DFT results

According to r²SCAN with the coupling to phonons, ScIn₂Se₄ (R3̄m, No. 166) has a linear specific heat coefficient γel (r2SCAN, incl. any SOC correction) of 21.15 mJ/(mol K²). According to r²SCAN with the coupling to phonons, Mg₃B₅C (P6̄m2, No. 187) (spin-orbit: if heavy) has a linear specific heat coefficient γel (r2SCAN, incl. any SOC correction) of 5.01 mJ/(mol K²). According to r²SCAN with the coupling to phonons, Y₄Cu₂Cd₃ (P2/m, No. 10) has a linear specific heat coefficient γel (r2SCAN, incl. any SOC correction) of 22.72 mJ/(mol K²). According to Eliashberg theory (on r²SCAN's linear response, with PBEsol's spin-orbit correction), AuSb2 (Pa-3) has a linear specific heat coefficient γel (r2SCAN, incl. any SOC correction) of 3.86 mJ/(mol K²), an anisotropic Eliashberg Tc (r2SCAN, with any spin-orbit correction) of 0.2 K, an electron-phonon interaction constant λ of 0.40, an isotropic Eliashberg Tc (r2SCAN, SOC-corrected where applicable) of 0.2 K, a clean-limit London penetration depth (r2SCAN, with any spin-orbit correction) of 50 nm and a clean-limit coherence length (r2SCAN, with any SOC correction) of 4287 nm. At the r²SCAN with the coupling to phonons level, RhGa3 (Cmcm) (spin-orbit: if heavy) shows a linear specific heat coefficient γel (r2SCAN, incl. any SOC correction) of 4.55 mJ/(mol K²). According to r²SCAN with the coupling to phonons, Zr₄Zn₂O (C2/m, No. 12) has a linear specific heat coefficient γel (r2SCAN, incl. any SOC correction) of 26.49 mJ/(mol K²). At the r²SCAN with the coupling to phonons level, LiC₅ (C2/m, No. 12) (spin-orbit: if heavy) shows a linear specific heat coefficient γel (r2SCAN, incl. any SOC correction) of 3.19 mJ/(mol K²). According to Eliashberg theory (on r²SCAN's linear response, with PBEsol's spin-orbit correction), Y₃Bi₂Se (P3̄m1, No. 164) has a linear specific heat coefficient γel (r2SCAN, incl. any SOC correction) of 6.01 mJ/(mol K²), an anisotropic Eliashberg Tc (r2SCAN, with any spin-orbit correction) of 0.0 K, a r2SCAN electron-phonon coupling constant λ including any spin-orbit correction of 0.35, an isotropic Eliashberg Tc (r2SCAN, SOC-corrected where applicable) of 0.0 K, an electron–phonon coupling constant times mean square phonon energy of 67.9 meV² and a logarithmic moment ω_log of the Eliashberg spectral function at the r2SCAN level, after any spin-orbit correction of 12.4 meV. At the Eliashberg theory (on r²SCAN's linear response, with PBEsol's spin-orbit correction) level, Sc₃Te₂Se₂ (C2/m, No. 12) shows a linear specific heat coefficient γel (r2SCAN, incl. any SOC correction) of 6.68 mJ/(mol K²), an anisotropic Eliashberg Tc (r2SCAN, with any spin-orbit correction) of 0.0 K, a r2SCAN electron-phonon coupling constant λ including any spin-orbit correction of 0.23, an isotropic Eliashberg Tc (r2SCAN, SOC-corrected where applicable) of 0.0 K, an electron–phonon coupling constant times mean square phonon energy of 91.2 meV² and a logarithmic moment ω_log of the Eliashberg spectral function at the r2SCAN level, after any spin-orbit correction of 17.0 meV. At the r²SCAN with the coupling to phonons level, RuRh₈ (I4/mmm, No. 139) shows a linear specific heat coefficient γel (r2SCAN, incl. any SOC correction) of 27.32 mJ/(mol K²). According to Eliashberg theory (on r²SCAN's linear response, with PBEsol's spin-orbit correction), VW₄Mo₄ (Fmmm, No. 69) has a linear specific heat coefficient γel (r2SCAN, incl. any SOC correction) of 11.15 mJ/(mol K²), an anisotropic Eliashberg Tc (r2SCAN, with any spin-orbit correction) of 0.0 K, an electron-phonon interaction constant λ of 0.25, a superconducting critical temperature Tc from the isotropic Eliashberg equations of 0.0 K, a product λ⟨ω²⟩ of EPC constant and mean square phonon frequency in r2SCAN, with any SOC correction of 151 meV² and a logarithmic moment ω_log of the Eliashberg spectral function at the r2SCAN level, after any spin-orbit correction of 22.4 meV. According to r²SCAN with the coupling to phonons, MoTc4Si3 (Cmcm) has a linear specific heat coefficient γel (r2SCAN, incl. any SOC correction) of 23.21 mJ/(mol K²).